At the r2SCAN+rVV10 level, KSb2Cl7 (P-1) shows a calculated smallest direct gap of 3.73 eV and a calculated band gap including spin-orbit coupling of 3.57 eV.